Simulation summary

When CdCN2 (R-3m) is calculated with optB86b-vdW, the formation enthalpy is 0.02 eV per atom.
We ran r2SCAN+rVV10 on CaAsSe₃ (P1, no. 1) and found that its formation enthalpy is -0.90 eV per atom.
When La₂Au₄Al₃Sn (P4̄m2, no. 115) is calculated with DFT (r2SCAN), the formation enthalpy is -0.78 eV per atom.
When Y₂CuO₄ (Cmce, no. 64) is calculated with r2SCAN+U+rVV10, the formation enthalpy is -3.05 eV per atom.
When Bi₃SbO₈ (P1̄, no. 2) is calculated with DFT (r2SCAN), the formation enthalpy is -1.30 eV per atom.
When Sb8Te3 (R-3m) is calculated with r2SCAN+D4, the formation enthalpy is -0.05 eV per atom.
When Sn₂GeSi (Pmm2, no. 25) is calculated with AM05, the formation enthalpy is 0.12 eV per atom.
We ran DFT (r2SCAN) on Heusler Co₂MnSb (Fm3̄m, no. 225) and found that its formation enthalpy is -0.17 eV per atom.